{"formula": "Mg4Pt3Zn", "sg": "P4/mmm, tetragonal", "xc": "r2SCAN meta-GGA", "cell volume (8 atoms) [Å³]": 126.1}
{"formula": "V6SiC4", "sg": "Cmcm, orthorhombic", "xc": "r2SCAN meta-GGA", "cell volume [Å³]": 447.0, "number of formula units Z": 4}
{"formula": "SiPdGe", "sg": "P-62m, hexagonal", "xc": "DFT (PBEsol)", "cell volume (Z = 3) [Å³]": 154.0, "volume per atom [Å³]": 17.11}
{"formula": "zinc tin diphosphide (ZnSnP2)", "sg": "R3m, rhombohedral", "xc": "PET-MAD-S 1.6 (machine-learned potential)", "cell volume (hexagonal axes) [Å³]": 272.4, "number of formula units Z": 3}
{"formula": "MnOF", "sg": "P-421m", "xc": "r2SCAN+U", "cell volume (12 atoms) [Å³]": 131.0}
{"formula": "BiIrTe", "sg": "P21/c, monoclinic", "xc": "r2SCAN+rVV10", "cell volume (12 atoms) [Å³]": 291.6}
{"formula": "Ta2Mn", "sg": "I4/mmm, tetragonal", "xc": "r2SCAN meta-GGA", "cell volume [Å³]": 92.94, "number of formula units Z": 2}
{"formula": "KNbMo2Se6", "sg": "P-62m, hexagonal", "xc": "r2SCAN meta-GGA", "cell volume (Z = 1) [Å³]": 256.9}
{"formula": "cubic K2SnCl6", "sg": "Fm-3m", "xc": "PET-OMat-S (machine-learned potential)", "cell volume [Å³]": 1079, "number of atoms in the cell": 36}
{"formula": "Co3Bi2P2", "sg": "C2/m, monoclinic", "xc": "WC", "cell volume (28 atoms) [Å³]": 477.5}
{"formula": "NaPbCoH6", "sg": "F-43m", "xc": "WC", "cell volume (36 atoms) [Å³]": 369.7, "volume per atom [Å³]": 10.27}
{"formula": "Sc4As2PS", "sg": "Imma, orthorhombic", "xc": "DFT (PBEsol)", "cell volume (Z = 4) [Å³]": 598.1}
{"formula": "delafossite AgRhO2", "xc": "DFT (PBE)", "cell volume (hexagonal axes) [Å³]": 158.8, "number of formula units Z": 3, "volume per atom [Å³]": 13.24}
{"formula": "Mn3O2F4", "sg": "C2, monoclinic", "xc": "r2SCAN+U", "cell volume [Å³]": 416.9, "number of formula units Z": 4}
{"formula": "CaSiAs2S6", "sg": "P1, triclinic", "xc": "r2SCAN meta-GGA", "cell volume [Å³]": 1655, "number of atoms in the cell": 60, "volume per atom [Å³]": 27.58}
{"formula": "rubidium hexafluorostannate(IV) (Rb2SnF6)", "sg": "P-3m1, trigonal", "xc": "PET-OMat-S (machine-learned potential)", "cell volume [Å³]": 164.3, "number of formula units Z": 1}
{"formula": "TmCo2Ge2", "sg": "I4/mmm", "xc": "r2SCAN meta-GGA", "cell volume [Å³]": 154.7, "number of atoms in the cell": 10}
{"formula": "SnGe", "sg": "F-43m, cubic", "xc": "GFN1-xTB (tight binding)", "cell volume [Å³]": 226.2, "number of atoms in the cell": 8, "volume per atom [Å³]": 28.27}
{"formula": "MgBeSi2As4", "sg": "I-4", "xc": "HSE06 hybrid DFT", "cell volume (16 atoms) [Å³]": 336.7}
{"formula": "KGeP", "sg": "P63mc, hexagonal", "xc": "r2SCAN meta-GGA", "cell volume [Å³]": 150.7, "number of atoms in the cell": 6}
{"formula": "Sm4GaSbS9", "sg": "Aea2, orthorhombic", "xc": "r2SCAN+D3", "cell volume [Å³]": 2711, "number of atoms in the cell": 120}
{"formula": "zinc-blende ZnS", "xc": "PET-MAD-S 1.6 (machine-learned potential)", "cell volume (8 atoms) [Å³]": 156.6, "volume per atom [Å³]": 19.58}
{"formula": "carborundum (SiC)", "sg": "P3m1, trigonal", "xc": "non-SCC DFTB (tight binding)", "cell volume (Z = 5) [Å³]": 105.4, "volume per atom [Å³]": 10.54}
{"formula": "rock-salt strontium sulphide", "xc": "DFT (PBE)", "cell volume [Å³]": 223.8, "number of formula units Z": 4}
{"formula": "Ag13In2", "sg": "P-1, triclinic", "xc": "DFT (PBEsol)", "cell volume (15 atoms) [Å³]": 258.8}
{"formula": "LaV2Al20", "sg": "Fd-3m, cubic", "xc": "PBE0", "cell volume [Å³]": 3043, "number of atoms in the cell": 184, "volume per atom [Å³]": 16.54}
{"formula": "Tl3NbP2Cl2", "sg": "Fmm2", "xc": "rev-vdW-DF2", "cell volume [Å³]": 950.5, "number of formula units Z": 4}
{"formula": "Cs3NiF5", "sg": "P4/mmm, tetragonal", "xc": "r2SCAN+U", "cell volume (Z = 1) [Å³]": 183.7}
{"formula": "cobalt phosphoselenide (CoPSe)", "sg": "P21/c, monoclinic", "xc": "r2SCAN meta-GGA", "cell volume [Å³]": 178.5, "number of formula units Z": 4, "volume per atom [Å³]": 14.88}
{"formula": "PbZrS2F2", "sg": "P4mm, tetragonal", "xc": "MACE-MPA-0+D3(BJ) (machine-learned potential)", "cell volume [Å³]": 100.8, "number of formula units Z": 1, "volume per atom [Å³]": 16.81}
{"formula": "hcp Y", "sg": "P63/mmc", "xc": "PET-OMAD-S (machine-learned potential)", "cell volume [Å³]": 62.65, "number of atoms in the cell": 2}
{"formula": "NaSr2AcTe3Se", "sg": "Pm, monoclinic", "xc": "MACE-MPA-0 (machine-learned potential)", "cell volume [Å³]": 285.7, "number of formula units Z": 1, "volume per atom [Å³]": 35.71}